Calculated properties

[DFT (r2SCAN)] Rb4In2SnTa2O12 (P-3m1): volume of the conventional unit cell (Z = 1) = 296.1 Å³
[DFT (PBEsol)] ScBaSiF (P4/nmm): volume of the unit cell (Z = 2) = 194.0 Å³, volume per atom = 24.25 Å³
[MS2] CsCl-type cesium bromide: volume of the unit cell = 81.10 Å³, number of atoms in the cell = 2
[DFT (r2SCAN)] ZnRbAs (P-6m2): cell volume V = 85.07 Å³, number of formula units Z = 1
[PET-OMAD-S+D3(BJ) (machine-learned potential)] B2NP (Cmm2): unit cell volume = 97.79 Å³, number of formula units Z = 2, volume per atom = 12.22 Å³
[DFT (PBE)] ZnCd₂S₃ (Imm2): unit-cell volume = 286.1 Å³, number of atoms in the cell = 12
[rVV10] Nb₂W₂Se₃STe₄ (P3m1): unit cell volume (12 atoms) = 292.4 Å³
[DFT (r2SCAN)] Ba2PdO2F2 (I4/mmm): unit cell volume (14 atoms) = 242.5 Å³
[hybrid DFT (HSE06)] GaTlRb₂F₆ (F-43m): unit-cell volume = 750.8 Å³, number of atoms in the cell = 40
[r²SCAN+D3(BJ)] Mg₂GeSiN₄ (I-4): unit cell volume = 176.0 Å³, number of formula units Z = 2
[DFT (r2SCAN)] hafnium germanate (Cmmm): volume of the unit cell (Z = 2) = 131.4 Å³
[r²SCAN+D3(BJ)] bismuth selenobromide (R3m): unit-cell volume (hexagonal axes, 9 atoms) = 288.2 Å³, volume per atom = 32.02 Å³